compound  space group  case  theory  remark  net magnetic moment [μB per atom]  experiment
CeTeF  P4/nmm  -  vdW-DF2  -  0.33  -
CMnNa2O7P  P21/m  -  r2SCAN+U  -  0.33  -
PrScS3  Pnma  -  r2SCAN+rVV10  4f moments left out  0.00  -
FeB2  P6/mmm  -  DFT (PBEsol)  -  0.21  -
LiNa3O5Ru  P-1  -  r2SCAN meta-GGA  -  0.00  -
Hf3NbZn8  P3m1  -  r2SCAN meta-GGA  -  0.29  -
YBe3O3F3  R3  -  r2SCAN meta-GGA  -  0.00  -
U2PdGa3  P6/mmm  -  r2SCAN meta-GGA  -  0.45  -
AuBaGaO4  P2/c  -  r2SCAN meta-GGA  -  0.00  -
CaV4O10  Pmm2  spins alternating (100) planes  HSE06 hybrid DFT  -  0.13  -
As2Co2FeTa  Pmc21  -  rMS-RPBEl  -  0.66  -
BaGeMn  P4/nmm  -3% (100) biaxial strain  r2SCAN meta-GGA  -  1.34  -
Fe2Pt8Au  C2/m  -  r2SCAN meta-GGA  -  0.85  -
GeLiMn2O6  P1  -  r2SCAN+U  -  0.00  -
O4VZr  C2/m  -  r2SCAN+U  -  0.00  -
CsGd2CuTe4  C2/m  -  r2SCAN+rVV10  -  0.00  -
AsCs2Li2  I4/mmm  -  rev-vdW-DF2  -  0.00  -
Au4MoO4  Pca21  -  r2SCAN meta-GGA  -  0.00  -
O5PdSrV  P-1  -  r2SCAN meta-GGA  -  0.00  -
Mn6Sn6Zr  P6/mmm  -  r2SCAN meta-GGA  -  0.00  -
PdScTe3  Cm  -  r2SCAN+rVV10  -  0.00  -
BaSrZrNbO6  F-43m  -  r2SCAN meta-GGA  -  0.00  -
HoSnTi3  P4/nmm  -  r2SCAN meta-GGA  4f moments left out; the magnetic order is undecided  0.18  -
LaN3Zr2  Immm  -  r2SCAN meta-GGA  -  0.00  -
Li2CaNpF8  C2  -  r2SCAN+U  -  0.25  -
FeNiPt2  I-4m2  -  MS-B86bl  -  1.17  -
Ca3O7V2  Cmc21  -  r2SCAN+U  -  0.00  -
Ba3CaFeRuO9  P3m1  -  r2SCAN meta-GGA  doubtful: two programs disagree under PBEsol  0.40  -
Fe3MnNb2  P63/mmc  -  DFT (PBEsol)  the magnetic order is undecided  0.17  -
Au2SbSn  P-6m2  -  r2SCAN meta-GGA  -  0.00  -
L12 Ni3Pt  Pm-3m  -  r2SCAN meta-GGA  -  0.71  saturation moment per atom = 0.38 μB (Cu3Au type (L1_2), ordered, annealed, ordered; extrapolated to 0 K)
O4RbSrU  I4mm  -  r2SCAN+U  -  0.00  -